Sc$_2$Fe$_3$Si (space group P6$_3$/mmc, no. 194), (10-10)-oriented surface by DFT-r2SCAN => work function 3.69 eV
KAl(SeO$_4$)$_2$ (space group P-3, no. 147) by DFT-r2SCAN => elastic constant (C11) 97.2 GPa, elastic constant (C12) 8.9 GPa, elastic constant (C13) 15.1 GPa, elastic constant (C33) 24.8 GPa, elastic constant (C44) 22.4 GPa, elastic constant (C14) 1.5 GPa
LaScMgZn (space group P4mm, no. 99) by DFT-r2SCAN => magnetisation 0.033 T, spin polarisation at Fermi level -31 %
hexagonal ZnSe, -4.5% (10-10) biaxial strain by HISS => calculated band gap 2.98 eV [expt.: unstrained ZnSe (wurtzite, P63mc): band gap = 2.83 eV (300 K, direct)]